Computed values

crystal & symmetry & method & result \\
\hline
PdSn4Y2 & Amm2, no. 38 & DFT (r2SCAN) & ε2 at 0.5 eV excluding the intraband (Drude) term 59; ε2 at 0.75 eV excluding the intraband (Drude) term 30; ε2 at 1 eV excluding the intraband (Drude) term 24; ε2 at 1.25 eV excluding the intraband (Drude) term 24; ε2 at 1.5 eV excluding the intraband (Drude) term 25; ε2 at 2 eV excluding the intraband (Drude) term 23 \\
Mg4Ga2Bi & I-4m2 & DFT (r2SCAN) & ε2 at 0.5 eV excluding the intraband (Drude) term 118; ε2 at 0.75 eV excluding the intraband (Drude) term 64; ε2 at 1 eV excluding the intraband (Drude) term 40; ε2 at 1.25 eV excluding the intraband (Drude) term 31; ε2 at 1.5 eV excluding the intraband (Drude) term 33; ε2 at 2 eV excluding the intraband (Drude) term 24 \\
BaGe6Ir4 & I-42m, no. 121 & DFT (r2SCAN) & ε2 at 0.5 eV excluding the intraband (Drude) term 23; ε2 at 0.75 eV excluding the intraband (Drude) term 6.9; ε2 at 1 eV excluding the intraband (Drude) term 7.9; ε2 at 1.25 eV excluding the intraband (Drude) term 7.6; ε2 at 1.5 eV excluding the intraband (Drude) term 7.0; ε2 at 2 eV excluding the intraband (Drude) term 17 \\
Hf6PdGa2 & P-62m & DFT (r2SCAN) & ε2 at 3 eV excluding the intraband (Drude) term 15; ε2 at 5 eV excluding the intraband (Drude) term 9.5 \\
Pd2Ag5Al & Pbam & DFT (r2SCAN) & ε2 at 0.5 eV excluding the intraband (Drude) term 130; ε2 at 0.75 eV excluding the intraband (Drude) term 69; ε2 at 1 eV excluding the intraband (Drude) term 38; ε2 at 1.25 eV excluding the intraband (Drude) term 24; ε2 at 1.5 eV excluding the intraband (Drude) term 14; ε2 at 2 eV excluding the intraband (Drude) term 7.0 \\
AgAlCaY & F-43m, no. 216 & DFT (r2SCAN) & ε2 at 3 eV excluding the intraband (Drude) term 11; ε2 at 5 eV excluding the intraband (Drude) term 5.0 \\
S3Y4Zn & I4/mmm, no. 139 & DFT (r2SCAN) & ε2 at 0.5 eV excluding the intraband (Drude) term 46; ε2 at 0.75 eV excluding the intraband (Drude) term 24; ε2 at 1 eV excluding the intraband (Drude) term 19; ε2 at 1.25 eV excluding the intraband (Drude) term 16; ε2 at 1.5 eV excluding the intraband (Drude) term 14; ε2 at 2 eV excluding the intraband (Drude) term 10 \\
AsNi4P3Y2 & P-4m2, no. 115 & DFT (r2SCAN) & ε2 at 0.5 eV excluding the intraband (Drude) term 60; ε2 at 0.75 eV excluding the intraband (Drude) term 53; ε2 at 1 eV excluding the intraband (Drude) term 35; ε2 at 1.25 eV excluding the intraband (Drude) term 18; ε2 at 1.5 eV excluding the intraband (Drude) term 17; ε2 at 2 eV excluding the intraband (Drude) term 16 \\
Bi2GaSc6 & P-62m, no. 189 & DFT (r2SCAN) & ε2 at 3 eV excluding the intraband (Drude) term 11; ε2 at 5 eV excluding the intraband (Drude) term 8.4 \\
Au2Ge3La & I4/mmm, no. 139 & DFT (r2SCAN) & ε2 at 0.5 eV excluding the intraband (Drude) term 68; ε2 at 0.75 eV excluding the intraband (Drude) term 42; ε2 at 1 eV excluding the intraband (Drude) term 34; ε2 at 1.25 eV excluding the intraband (Drude) term 24; ε2 at 1.5 eV excluding the intraband (Drude) term 22; ε2 at 2 eV excluding the intraband (Drude) term 22 \\
Au2LaNi3 & P6/mmm, no. 191 & DFT (r2SCAN) & ε2 at 3 eV excluding the intraband (Drude) term 12; ε2 at 5 eV excluding the intraband (Drude) term 5.6 \\
Mg2Pd2Sc3 & C2/m, no. 12 & DFT (r2SCAN) & ε2 at 0.5 eV excluding the intraband (Drude) term 82; ε2 at 0.75 eV excluding the intraband (Drude) term 50; ε2 at 1 eV excluding the intraband (Drude) term 32; ε2 at 1.25 eV excluding the intraband (Drude) term 27; ε2 at 1.5 eV excluding the intraband (Drude) term 21; ε2 at 2 eV excluding the intraband (Drude) term 15 \\
Ba2LaO6Pd & Fm-3m, no. 225 & DFT (r2SCAN) & ε2 at 3 eV excluding the intraband (Drude) term 3.8; ε2 at 5 eV excluding the intraband (Drude) term 2.7 \\
CaMgGa3 & I-4m2 & DFT (r2SCAN) & ε2 at 3 eV excluding the intraband (Drude) term 19; ε2 at 5 eV excluding the intraband (Drude) term 5.7 \\
IrSn3Y4 & Pmm2, no. 25 & DFT (r2SCAN) & ε2 at 3 eV excluding the intraband (Drude) term 11; ε2 at 5 eV excluding the intraband (Drude) term 9.0 \\
ZrIr & Cmcm & DFT (r2SCAN) & ε2 at 0.5 eV excluding the intraband (Drude) term 61; ε2 at 0.75 eV excluding the intraband (Drude) term 51; ε2 at 1 eV excluding the intraband (Drude) term 32; ε2 at 1.25 eV excluding the intraband (Drude) term 18; ε2 at 1.5 eV excluding the intraband (Drude) term 22; ε2 at 2 eV excluding the intraband (Drude) term 25 \\